- Si3C2Sn (P3m1): LDA density of states within about 0.4 eV of the Fermi level 0.130 states/eV per atom
- TaNbAgCl$_{12}$ (#1): rVV10 (remark: doubtful: the average over energy may be far from the value at the Fermi level itself, and can even change the other way) density of states within about 0.4 eV of the Fermi level 0.246 states/eV per atom
- Nb6Cu7 (R-3m), on the lattice of Nb6Pt7: optB88-vdW density of states within about 0.4 eV of the Fermi level 1.123 states/eV per atom, spin polarisation near the Fermi level -5.65 %, largest spin moment on one atom 0.416 μB
- TaNb5Mo6 (Immm): r²SCAN density of states within about 0.4 eV of the Fermi level 0.688 states/eV per atom
- Cu$_3$AuAg$_8$ (#12): GGA-PBEsol density of states within about 0.4 eV of the Fermi level 0.260 states/eV per atom, highest zone-centre vibration of the computed cell 197.3 cm⁻¹
- HfTi5N6 (P4/mmm): MS-PBEl density of states within about 0.4 eV of the Fermi level 0.399 states/eV per atom
- Mg2HfZr3In6 (I4mm), at 4.5 GPa: TM density of states within about 0.4 eV of the Fermi level 0.527 states/eV per atom
- TiAu2Al (Fm-3m): HISS density of states within about 0.4 eV of the Fermi level 0.317 states/eV per atom